Computed values

Crystal; Symmetry; Theory; Result
Pd5CdAl4; P4/mmm; DFT (r2SCAN); "conventional cell volume 147.6 Å³; number of formula units Z 1"
AgZnBi; C2/m; DFT-PBEsol; "unit cell volume 261.1 Å³; number of formula units Z 4"